| Crystal | Functional | Result |
|---|---|---|
| CoPt(001) grown on Cu₂CdSiTe₄(001) | r²SCAN+rVV10 | minimum distance across the interface d_min 2.49 angstrom; interface dipole Δ -0.114 eV |
| RuB₂(110) grown on Sb₂S₃(100) | r²SCAN+rVV10 | minimum distance across the interface d_min 1.89 angstrom; interface dipole Δ 0.84 eV |
| I4/mcm W5Si3(100) on Pnma Sr3GeO(010) | r²SCAN+rVV10 | minimum distance across the interface d_min 1.72 angstrom; interface dipole Δ 2.04 eV |
| LaMg(100) grown on CaF₂(111) | r²SCAN+rVV10 | minimum distance across the interface d_min 2.60 angstrom; interface dipole Δ 0.917 eV |
| TaSb₂(101̄) grown on YI₃(0001) | r²SCAN+rVV10 | minimum distance across the interface d_min 3.85 angstrom; interface dipole Δ 0.19 eV |
| Fm-3m Ag(111) on R-3m Ba3As2O8(0001) | r²SCAN+rVV10 | minimum distance across the interface d_min 3.08 angstrom; interface dipole Δ 1.90 eV |
| CsH(100) grown on BaAu₂O₄(112) | r²SCAN+rVV10 | minimum distance across the interface d_min 1.56 angstrom; interface dipole Δ -2.30 eV |
| ZrGe(110) grown on tetragonal BaTiO₃(110) | r²SCAN+rVV10 | minimum distance across the interface d_min 2.05 angstrom; interface dipole Δ 0.12 eV |
| TaP(001) grown on LaTe(100) | r²SCAN+rVV10 | minimum distance across the interface d_min 3.18 angstrom |
| P42/mnm RuO2(100) on I4/mmm La2O2Te(103) | r²SCAN+rVV10 | minimum distance across the interface d_min 2.08 angstrom; interface dipole Δ 1.62 eV |
| Nb₂C(100) grown on ScAlN₂(100) [wurtzite (11-20)] | r²SCAN+rVV10 | minimum distance across the interface d_min 2.11 angstrom; interface dipole Δ -0.483 eV |
| BeF₂(101̄0) grown on trigonal GeO₂(101̄1) | r²SCAN+rVV10 | minimum distance across the interface d_min 1.48 angstrom |
| Al(110) grown on VFeSb(100), coincidence cell 4 | r²SCAN+rVV10 | minimum distance across the interface d_min 2.48 angstrom; interface dipole Δ 0.297 eV |
| Co₂FeAl(100) grown on BaSrTi₂O₆(110) [perovskite (100)] | r²SCAN+rVV10 | minimum distance across the interface d_min 1.87 angstrom; interface dipole Δ -0.39 eV |
| Mo(110) grown on BaO(100) | r²SCAN+rVV10 | minimum distance across the interface d_min 1.92 angstrom; interface dipole Δ 3.72 eV |
| Au(100) grown on CsF(100) | r²SCAN+rVV10 | minimum distance across the interface d_min 3.88 angstrom; interface dipole Δ 0.634 eV |